First-principles data

Compound & Space group & Method & Result & measured \\
\hline
Hf3NiPdAuAl3 & P-6 & r²SCAN & ΔE_hull 24 meV/atom; cohesive energy (E_coh) 5.36 eV/atom; electronic DOS g(E_F) 0.29 per eV per atom; γ_bare 6.21 mJ/(mol K²); ρ_calc 10.62 g/cm^3; ΔH_f (incl. SOC) -0.706 eV/atom & - \\
LuNiZn4 & P-6m2 & r²SCAN & ΔE_hull 11 meV/atom; cohesive energy (E_coh) 2.83 eV/atom; electronic DOS g(E_F) 0.45 per eV per atom; γ_bare 6.42 mJ/(mol K²); ρ_calc 8.97 g/cm^3 & - \\
Gd3In5 & Cmcm & r²SCAN & ΔE_hull 0.0 meV/atom; cohesive energy (E_coh) 3.60 eV/atom; electronic DOS g(E_F) 0.53 per eV per atom; γ_bare 10.08 mJ/(mol K²); ρ_calc 8.24 g/cm^3 & - \\
Pt4Zn3Ga & I4/mmm & r²SCAN & ΔE_hull 13 meV/atom; cohesive energy (E_coh) 4.39 eV/atom; electronic DOS g(E_F) 0.19 per eV per atom; γ_bare 3.60 mJ/(mol K²); ρ_calc 15.22 g/cm^3; ΔH_f (incl. SOC) -0.603 eV/atom & - \\
Zr3Ni7As4 & C2/m & r²SCAN & ΔE_hull 0.0 meV/atom; cohesive energy (E_coh) 5.09 eV/atom; electronic DOS g(E_F) 0.53 per eV per atom; γ_bare 17.4 mJ/(mol K²); ρ_calc 8.40 g/cm^3 & - \\
SrGe2 & R-3m & r²SCAN & ΔE_hull 37 meV/atom; cohesive energy (E_coh) 3.72 eV/atom; electronic DOS g(E_F) 0.13 per eV per atom; γ_bare 0.90 mJ/(mol K²); ρ_calc 4.85 g/cm^3 & - \\
Mg2ZrRh2 & Cmmm & r²SCAN & ΔE_hull 92 meV/atom; cohesive energy (E_coh) 4.59 eV/atom; electronic DOS g(E_F) 0.42 per eV per atom; γ_bare 4.95 mJ/(mol K²); ρ_calc 6.15 g/cm^3 & - \\
Ta6Nb5Pt & Immm & r²SCAN & ΔE_hull 10 meV/atom; cohesive energy (E_coh) 7.30 eV/atom; electronic DOS g(E_F) 0.88 per eV per atom; γ_bare 25.0 mJ/(mol K²); ρ_calc 13.68 g/cm^3; ΔH_f (incl. SOC) -0.170 eV/atom & - \\
CaAg & Pnma & r²SCAN & ΔE_hull 0.0 meV/atom; cohesive energy (E_coh) 2.78 eV/atom; electronic DOS g(E_F) 0.53 per eV per atom; γ_bare 2.50 mJ/(mol K²); ρ_calc 4.59 g/cm^3 & - \\
Y6SnSi2 & Immm & r²SCAN & ΔE_hull 46 meV/atom; cohesive energy (E_coh) 4.82 eV/atom; electronic DOS g(E_F) 0.49 per eV per atom; γ_bare 10.44 mJ/(mol K²); ρ_calc 4.94 g/cm^3; ΔH_f (incl. SOC) -0.676 eV/atom & - \\
Mn3Zn7 & C2/m & r²SCAN & ΔE_hull 19 meV/atom; cohesive energy (E_coh) 2.08 eV/atom; electronic DOS g(E_F) 0.40 per eV per atom; γ_bare 9.4 mJ/(mol K²); ρ_calc 7.39 g/cm^3 & - \\
Pd2Cu6Ge & C2/m & r²SCAN & ΔE_hull 104 meV/atom; cohesive energy (E_coh) 4.01 eV/atom; electronic DOS g(E_F) 0.30 per eV per atom; γ_bare 6.39 mJ/(mol K²); ρ_calc 9.46 g/cm^3 & - \\
CoIn2 & P-1 & r²SCAN & ΔE_hull 54 meV/atom; cohesive energy (E_coh) 3.13 eV/atom; electronic DOS g(E_F) 0.48 per eV per atom; γ_bare 3.42 mJ/(mol K²); ρ_calc 8.62 g/cm^3 & CoIn2 (CuMg2 type, Fddd): density = 8.68 g/cm³ \\
Rb5Cd2Tl11 & Amm2 & r²SCAN & ΔE_hull 0.0 meV/atom; cohesive energy (E_coh) 1.76 eV/atom; electronic DOS g(E_F) 0.25 per eV per atom; γ_bare 10.4 mJ/(mol K²); ρ_calc 7.28 g/cm^3; ΔH_f (incl. SOC) -0.186 eV/atom & - \\
Ca2FePt2 & Immm & r²SCAN & ΔE_hull 49 meV/atom; cohesive energy (E_coh) 4.77 eV/atom; electronic DOS g(E_F) 0.46 per eV per atom; γ_bare 5.35 mJ/(mol K²); ρ_calc 8.39 g/cm^3; ΔH_f (incl. SOC) -0.708 eV/atom & - \\
AgTe2Se & I4/mmm & r²SCAN+rVV10 & ΔE_hull 19 meV/atom; cohesive energy (E_coh) 2.75 eV/atom; electronic DOS g(E_F) 0.49 per eV per atom; γ_bare 4.56 mJ/(mol K²); ρ_calc 7.20 g/cm^3; ΔH_f (incl. SOC) -0.032 eV/atom & - \\
V2Mn3CoGa2 & R3m & r²SCAN & ΔE_hull 71 meV/atom; cohesive energy (E_coh) 3.92 eV/atom; electronic DOS g(E_F) 0.45 per eV per atom; γ_bare 8.56 mJ/(mol K²); ρ_calc 7.22 g/cm^3 & - \\
Dy3AlC & Pm-3m & r²SCAN & ΔE_hull 0.0 meV/atom; electronic DOS g(E_F) 0.12 per eV per atom; γ_bare 1.40 mJ/(mol K²); ρ_calc 7.56 g/cm^3 & - \\
Sc6Ni2As & Immm & r²SCAN & ΔE_hull 87 meV/atom; cohesive energy (E_coh) 4.54 eV/atom; electronic DOS g(E_F) 0.82 per eV per atom; γ_bare 17.28 mJ/(mol K²); ρ_calc 4.35 g/cm^3 & - \\
Ba3PtIn3Sn2 & P-62m & r²SCAN & ΔE_hull 114 meV/atom; cohesive energy (E_coh) 3.49 eV/atom; electronic DOS g(E_F) 0.56 per eV per atom; γ_bare 11.88 mJ/(mol K²); ρ_calc 7.08 g/cm^3; ΔH_f (incl. SOC) -0.654 eV/atom & - \\
Mo2GaC & R3m & r²SCAN & ΔE_hull 50 meV/atom; cohesive energy (E_coh) 5.55 eV/atom; electronic DOS g(E_F) 0.45 per eV per atom; γ_bare 4.24 mJ/(mol K²); ρ_calc 8.64 g/cm^3 & Mo2GaC (P63/mmc): density = 8.79 g/cm³ (theoretical density from lattice parameters) \\
ZrRh2Cu & Fm-3m & r²SCAN & ΔE_hull 75 meV/atom; cohesive energy (E_coh) 5.69 eV/atom; electronic DOS g(E_F) 0.79 per eV per atom; γ_bare 7.48 mJ/(mol K²); ρ_calc 9.97 g/cm^3 & - \\
Ca3In2 & P42/mnm & r²SCAN & ΔE_hull 16 meV/atom; cohesive energy (E_coh) 2.71 eV/atom; electronic DOS g(E_F) 0.58 per eV per atom; γ_bare 6.85 mJ/(mol K²); ρ_calc 3.72 g/cm^3 & - \\
ZrRh4Pt7 & P-1 & r²SCAN & ΔE_hull 66 meV/atom; cohesive energy (E_coh) 5.94 eV/atom; electronic DOS g(E_F) 1.23 per eV per atom; γ_bare 34.8 mJ/(mol K²); ρ_calc 17.06 g/cm^3; ΔH_f (incl. SOC) -0.329 eV/atom & - \\